Crystal  Space group  Theory  Remark  Result
W3MoTe6Se2  P3m1  r2SCAN with spin–orbit coupling  The undoped crystal's own electrons and holes change the coefficient by 10 μV/K or more up to 10¹⁹ per cm³ at 300 K, up to 10¹⁹ at 600 K and up to 10²⁰ at 900 K, and the second set's often at heavier doping and lower temperature too. Those values, of which some even have their sign reversed, hang on the gap, and on giving electrons and holes the same relaxation time. r2SCAN usually makes a gap too narrow. HSE06 gives these bands a gap of 0.30 eV  intrinsic carrier concentration at 300 K 1.1e+18 cm⁻³; intrinsic carrier concentration at 600 K 1.1e+19 cm⁻³; intrinsic carrier concentration at 900 K 3e+19 cm⁻³
AgCuCdGeSe4  I-4  r2SCAN with spin–orbit coupling  The undoped crystal's own electrons and holes change the coefficient by 10 μV/K or more up to 10¹⁸ per cm³ at 300 K, up to 10¹⁹ at 600 K and up to 10²⁰ at 900 K, and the second set's often at heavier doping and lower temperature too. Those values, of which some even have their sign reversed, hang on the gap, and on giving electrons and holes the same relaxation time. r2SCAN usually makes a gap too narrow. HSE06 gives these bands a gap of 0.76 eV  intrinsic carrier concentration at 300 K 1.9e+17 cm⁻³; intrinsic carrier concentration at 600 K 2.2e+18 cm⁻³; intrinsic carrier concentration at 900 K 8e+18 cm⁻³
GaAlO2  R-3m  r2SCAN with spin–orbit coupling  The undoped crystal's own electrons and holes change the coefficient by 10 μV/K or more up to 10¹⁹ per cm³ at 300 K, up to 10²⁰ at 600 K and up to 10²⁰ at 900 K, and the second set's often at heavier doping and lower temperature too. Those values hang on the overlap, and on giving electrons and holes the same relaxation time. r2SCAN can close a real gap. HSE06 gives these bands a gap of 0.08 eV  intrinsic carrier concentration at 300 K 1.9e+19 cm⁻³; intrinsic carrier concentration at 600 K 4e+19 cm⁻³; intrinsic carrier concentration at 900 K 6.9e+19 cm⁻³
HgInPSe  R3m  r2SCAN with spin–orbit coupling  The undoped crystal's own electrons and holes change the coefficient by 10 μV/K or more up to 10¹⁸ per cm³ at 300 K, up to 10¹⁹ at 600 K and up to 10¹⁹ at 900 K, and the second set's often at heavier doping and lower temperature too. Those values, of which some even have their sign reversed, hang on the gap, and on giving electrons and holes the same relaxation time. r2SCAN usually makes a gap too narrow. HSE06 gives these bands a gap of 0.55 eV  intrinsic carrier concentration at 300 K 3e+16 cm⁻³; intrinsic carrier concentration at 600 K 7e+17 cm⁻³; intrinsic carrier concentration at 900 K 2.9e+18 cm⁻³
Ca3Mg2Cu2As4  P-3m1  r2SCAN with spin–orbit coupling  The undoped crystal's own electrons and holes change the coefficient by 10 μV/K or more up to 10¹⁸ per cm³ at 600 K and up to 10¹⁹ at 900 K, and the second set's often at heavier doping and lower temperature too. Those values hang on the gap, and on giving electrons and holes the same relaxation time. r2SCAN usually makes a gap too narrow. HSE06 gives these bands a gap of 0.87 eV  intrinsic carrier concentration at 300 K 7e+14 cm⁻³; intrinsic carrier concentration at 600 K 3.8e+17 cm⁻³; intrinsic carrier concentration at 900 K 4.1e+18 cm⁻³
Pu2C3-type yttrium sesquicarbide  -  HSE06 with spin–orbit coupling  -  intrinsic carrier concentration at 300 K 3.2e+20 cm⁻³; intrinsic carrier concentration at 600 K 5.1e+20 cm⁻³; intrinsic carrier concentration at 900 K 7.4e+20 cm⁻³
ordered Mg2Sn0.5Ge0.5  R-3m  r2SCAN with spin–orbit coupling  The undoped crystal's own electrons and holes change the coefficient by 10 μV/K or more up to 10¹⁹ per cm³ at 300 K, up to 10¹⁹ at 600 K and up to 10²⁰ at 900 K, and the second set's often at heavier doping and lower temperature too. Those values, of which some even have their sign reversed, hang on the gap, and on giving electrons and holes the same relaxation time. r2SCAN usually makes a gap too narrow. HSE06 gives these bands a gap of 0.13 eV  intrinsic carrier concentration at 300 K 1.9e+18 cm⁻³; intrinsic carrier concentration at 600 K 1.3e+19 cm⁻³; intrinsic carrier concentration at 900 K 3.7e+19 cm⁻³
YAgSe2  P2_12_12_1  r2SCAN with spin–orbit coupling  -  intrinsic carrier concentration at 900 K 6.5e+15 cm⁻³
Cu2CrS4  I-42m  HSE06 with spin–orbit coupling  -  intrinsic carrier concentration at 600 K 4.2e+15 cm⁻³; intrinsic carrier concentration at 900 K 3.7e+17 cm⁻³
As2Se2S  C2/m  r2SCAN with spin–orbit coupling  The undoped crystal's own electrons and holes change the coefficient by 10 μV/K or more up to 10¹⁹ per cm³ at 900 K, and the second set's often at heavier doping and lower temperature too. Those values hang on the gap, and on giving electrons and holes the same relaxation time. r2SCAN usually makes a gap too narrow. HSE06 gives these bands a gap of 1.18 eV  intrinsic carrier concentration at 600 K 1.3e+16 cm⁻³; intrinsic carrier concentration at 900 K 5.1e+17 cm⁻³
Y3BiO3  C2/m  HSE06 with spin–orbit coupling  -  intrinsic carrier concentration at 600 K 3.2e+17 cm⁻³; intrinsic carrier concentration at 900 K 5e+18 cm⁻³
proustite (silver thioarsenite)  -  HSE06 with spin–orbit coupling  -  intrinsic carrier concentration at 900 K 5.5e+14 cm⁻³